Simulation summary

* tetragonal Ag$_4$HfTe$_4$ (I$\bar{4}$2m), holes: r²SCAN + spin-orbit coupling Seebeck coefficient at 900 K (doping 1e+18 per cm³) 716 μV/K, Seebeck coefficient at 900 K (doping 1e+19 per cm³) 518 μV/K, Seebeck coefficient at 900 K (doping 1e+20 per cm³) 324 μV/K, Seebeck coefficient at 900 K (doping 1e+21 per cm³) 153 μV/K
* Sr2OTe (P4/nmm), holes: r²SCAN + spin-orbit coupling Seebeck coefficient at 900 K (doping 1e+18 per cm³) 701 μV/K, Seebeck coefficient at 900 K (doping 1e+19 per cm³) 503 μV/K, Seebeck coefficient at 900 K (doping 1e+20 per cm³) 308 μV/K, Seebeck coefficient at 900 K (doping 1e+21 per cm³) 136 μV/K
* triclinic CuC$_2$NH$_2$Br (P$\bar{1}$), electrons: HSE06 + spin-orbit coupling Seebeck coefficient at 900 K (doping 1e+18 per cm³) -757 μV/K, Seebeck coefficient at 900 K (doping 1e+19 per cm³) -558 μV/K, Seebeck coefficient at 900 K (doping 1e+20 per cm³) -360 μV/K, Seebeck coefficient at 900 K (doping 1e+21 per cm³) -157 μV/K
* orthorhombic Mg$_2$(PO$_4$)Cl (Pna2$_1$), electrons: r²SCAN + spin-orbit coupling Seebeck coefficient at 900 K (doping 1e+18 per cm³) -529 μV/K, Seebeck coefficient at 900 K (doping 1e+19 per cm³) -333 μV/K, Seebeck coefficient at 900 K (doping 1e+20 per cm³) -152 μV/K
* rhombohedral ZnAlPS (R3m), holes: HSE06 + spin-orbit coupling Seebeck coefficient at 900 K (doping 1e+18 per cm³) 692 μV/K, Seebeck coefficient at 900 K (doping 1e+19 per cm³) 494 μV/K, Seebeck coefficient at 900 K (doping 1e+20 per cm³) 299 μV/K, Seebeck coefficient at 900 K (doping 1e+21 per cm³) 129 μV/K
* Sr3Zn2P4 (C2/m), holes: r²SCAN + spin-orbit coupling (remark: The undoped crystal's own electrons and holes change the coefficient by 10 μV/K or more up to 10²⁰ per cm³ at 300 K, up to 10²⁰ at 600 K and up to 10²⁰ at 900 K, and the second set's often at heavier doping and lower temperature too. Those values, of which some even have their sign reversed, hang on the overlap, and on giving electrons and holes the same relaxation time. r2SCAN can close a real gap. HSE06 gives these bands a gap of 0.26 eV) Seebeck coefficient at 900 K (doping 1e+18 per cm³) -6 μV/K, Seebeck coefficient at 900 K (doping 1e+19 per cm³) -3 μV/K, Seebeck coefficient at 900 K (doping 1e+20 per cm³) 28 μV/K, Seebeck coefficient at 900 K (doping 1e+21 per cm³) 41 μV/K
* cubic Ba$_2$AgBi (Fm$\bar{3}$m), holes: r²SCAN + spin-orbit coupling (remark: The undoped crystal's own electrons and holes change the coefficient by 10 μV/K or more up to 10¹⁸ per cm³ at 300 K, up to 10¹⁹ at 600 K and up to 10²⁰ at 900 K, and the second set's often at heavier doping and lower temperature too. Those values, of which some even have their sign reversed, hang on the gap, and on giving electrons and holes the same relaxation time. r2SCAN usually makes a gap too narrow. HSE06 gives these bands a gap of 0.23 eV) Seebeck coefficient at 900 K (doping 1e+18 per cm³) -9 μV/K, Seebeck coefficient at 900 K (doping 1e+19 per cm³) 26 μV/K, Seebeck coefficient at 900 K (doping 1e+20 per cm³) 196 μV/K, Seebeck coefficient at 900 K (doping 1e+21 per cm³) 110 μV/K
* monoclinic CaYBiSe$_4$ (P2/m), electrons: r²SCAN + spin-orbit coupling Seebeck coefficient at 900 K (doping 1e+18 per cm³) -615 μV/K, Seebeck coefficient at 900 K (doping 1e+19 per cm³) -419 μV/K, Seebeck coefficient at 900 K (doping 1e+20 per cm³) -224 μV/K, Seebeck coefficient at 900 K (doping 1e+21 per cm³) -68 μV/K